CdPd₅As (space group P4/mmm) by GGA-PBEsol => volume per atom 15.8 A^3/atom